First-principles data

The (100) surface of NbFeGe (Pnma) (12.5 Å film) was studied in DFT (PBEsol), where its γ_surf equals 2.83 J m⁻².
Within r2SCAN+rVV10, orthorhombic SrLaCuSe2S (Cmcm, #63) is found to have an EFG tensor eigenvalue Vzz for Sr of -2.96 ×10²¹ V/m², a strontium electric field gradient (EFG) asymmetry parameter of 0.75, a magnitude of the Sr quadrupole coupling constant of 21.8 MHz, a highest pure quadrupole resonance frequency of strontium of 3.47 MHz, an EFG tensor eigenvalue Vzz for La of -3.13 ×10²¹ V/m² and a lanthanum electric field gradient (EFG) asymmetry parameter of 0.65.
tetragonal PaCo2Ni (P4/mmm, #123) was studied in r2SCAN meta-GGA, where its interband part of Im ε(ω) at a photon energy of 3 eV equals 32 and its interband part of Im ε(ω) at a photon energy of 5 eV equals 13.
Within r2SCAN meta-GGA, PtInF6 (P-1) is found to have a mean onsite force constant of the platinum atoms of 519 N/m, a mean onsite force constant of the indium atoms of 318 N/m and a mean onsite force constant of the fluorine atoms of 132 N/m.
Within r2SCAN meta-GGA, tetragonal K2GaCl5 (I4mm, #107) is found to have a volume of 29.4 Å^3/atom.
orthorhombic CsBi2CuS4 (Cmc2_1, #36) was studied in r2SCAN+rVV10, where its specific heat at constant volume at 298 K equals 0.256 J/(g K).
Within r2SCAN with HSE06 band edges, Ge-site Sb (SbGe) in tetragonal ZnGa2GeN4 (I-42m, #121) (Δμ from equilibrium with the host's decomposition products) is found to have a defect formation energy with EF halfway between the VBM and CBM of 1.98 eV.
Within rev-vdW-DF2, trigonal Zr3S2Se2Te2 (P3m1, #156) is found to have a volume of 26.1 Å^3/atom.
TiSb2(110) grown on ZrSiO4(110) was studied in r2SCAN+rVV10, where its shortest interfacial contact distance equals 2.01 angstrom and its interfacial dipole equals 0.15 eV.
SrCaAg2Bi2 (P3m1) was studied in r2SCAN+rVV10, where its calculated band gap equals 0.06 eV.
tetragonal TiNi2In5 (I4/mmm, #139) was studied in r2SCAN meta-GGA, where its elastic stiffness C11 equals 156 GPa, its elastic stiffness C12 equals 64.1 GPa, its elastic stiffness C13 equals 68.2 GPa, its elastic stiffness C33 equals 141 GPa, its elastic stiffness C44 equals 46.7 GPa and its elastic stiffness C66 equals 45.9 GPa.
LaZrTi (P4/nmm) was studied in r2SCAN meta-GGA, where its formation energy from the elements equals 0.12 eV per atom.